Simulation summary

Formula	Space group	Theory	Result
CaSeO4	Pmn21	PBEsol	conventional cell volume 171.5 Å³; number of atoms in the cell 12
KNaSn	P63/mmc	r2SCAN+rVV10	unit-cell volume 186.6 Å³; number of formula units Z 2
Ta3WO8	C2/m	PBE	cell volume 283.1 Å³; number of atoms in the cell 24
orthorhombic La4Ni3O10	Cmce	revPBE	unit cell volume (Z = 4) 867.7 Å³
SnSi9	Imm2	PET-OMAD-S (machine-learned potential)	unit-cell volume 424.0 Å³; number of atoms in the cell 20; volume per atom 21.20 Å³
Mg2Pd5Pt	Pbam	r2SCAN	cell volume 243.0 Å³; number of atoms in the cell 16
Ni2GeS4	Fd-3m	HSE06	conventional cell volume 924.5 Å³; number of formula units Z 8
WPt2S6	C2/m	SCAN+rVV10	conventional cell volume (18 atoms) 353.6 Å³; volume per atom 19.64 Å³
Hf2ZrRh	P4/mmm	rVV10	unit cell volume (Z = 1) 81.14 Å³
Mg7Zr	Fm-3m	PBE	cell volume (32 atoms) 727.6 Å³; volume per atom 22.74 Å³
Al2RuO6	P-31m	r2SCAN	unit cell volume 82.53 Å³; number of atoms in the cell 9
Ba3AuO	C2/m	r2SCAN+rVV10	unit cell volume 709.0 Å³; number of atoms in the cell 20; volume per atom 35.45 Å³
Hg4STe3	P3m1	WC	volume of the conventional unit cell (8 atoms) 260.5 Å³
YNbPd2Se5	Amm2	r2SCAN+rVV10	conventional cell volume (Z = 16) 3210 Å³
Bi4S3Te3	Cm	PET-OMat-S+D3(BJ) (machine-learned potential)	unit cell volume 585.5 Å³; number of formula units Z 2
CsKH2S2	Pm	PET-OMat-S (machine-learned potential)	volume of the unit cell (6 atoms) 173.8 Å³
Ti2W3O12	Pbcn	CHGNet 0.3.0 (machine-learned potential)	conventional cell volume (Z = 4) 1196 Å³; volume per atom 17.59 Å³
TiRu2Be	Fm-3m	r2SCAN	unit cell volume (Z = 4) 202.9 Å³
BaCa3Si8	R32	HISS	volume of the conventional unit cell (hexagonal axes) 803.1 Å³; number of formula units Z 3
W3NbSi8	P4/mmm	r2SCAN	unit cell volume 164.2 Å³; number of atoms in the cell 12
Li2MgTl	Fm-3m	PET-MAD-S 1.6 (machine-learned potential)	unit cell volume (16 atoms) 299.9 Å³; volume per atom 18.75 Å³
Nb2CN	R-3m	LDA	unit-cell volume (hexagonal axes) 254.7 Å³; number of atoms in the cell 24
C10H10N4O4S2	P21/c	r2SCAN+rVV10	cell volume (Z = 2) 574.2 Å³
CdPbAs2	Amm2	r2SCAN	cell volume 966.2 Å³; number of formula units Z 8; volume per atom 30.19 Å³
ScTa2Ru3	P4/mmm	r2SCAN	volume of the conventional unit cell 95.46 Å³; number of atoms in the cell 6
Ta3NbAs6P2	Cm	PBE	conventional cell volume 427.9 Å³; number of atoms in the cell 24
CsNdHgSe3	Cmcm	r2SCAN+rVV10	conventional cell volume (24 atoms) 771.4 Å³
Ba4Pd4Li3AgZn4	R3m	r2SCAN+SOC	unit cell volume (hexagonal axes) 1179 Å³; number of atoms in the cell 48; volume per atom 24.57 Å³
Zr8AgAuIn2	C2/m	PET-MAD-S 1.6 (machine-learned potential)	cell volume V (24 atoms) 517.3 Å³
TaReB4	Pmma	r2SCAN	cell volume 115.9 Å³; number of formula units Z 2
In4Sb3As	P-43m	PBEsol	unit cell volume 264.0 Å³; number of formula units Z 1
Nb5CN4	R-3m	PET-MAD-S 1.6 (machine-learned potential)	unit cell volume (hexagonal axes, Z = 3) 329.6 Å³